Crystal & Symmetry & System & Method & Mean isomer shift against CaSnO3 or SnO2 [mm/s] \\
\hline
CaSn5Se6 & C2/m, #12 & 119Sn nuclear gamma resonance (NGR) spectrum & r2SCAN+rVV10 & 3.77 \\
Zr6Co2Sn & Immm, #71 & 119Sn nuclear gamma resonance (NGR) spectrum & DFT-r2SCAN & 1.62 \\
Mg2SnBi & P1, #1 & 119Sn nuclear gamma resonance (NGR) spectrum & r2SCAN+rVV10 & 2.11 \\
Sr3AuSn3 & C2/m, #12 & 119Sn nuclear gamma resonance (NGR) spectrum & DFT-r2SCAN & 1.98 \\
Sr2Ag3GaSn4 & P-4m2, #115 & 119Sn nuclear gamma resonance (NGR) spectrum & DFT-r2SCAN & 2.03 \\
LaAg2Sn2 & P21/m & 119Sn Mössbauer spectrum & DFT-r2SCAN & 1.93 \\
PbSn3S6 & P2_1/m, #11 & 119Sn nuclear gamma resonance (NGR) spectrum & r2SCAN+rVV10 & 1.95 \\
Ca2Zn3Sn6 & Cmcm & 119Sn Mössbauer spectrum & DFT-r2SCAN & 2.14 \\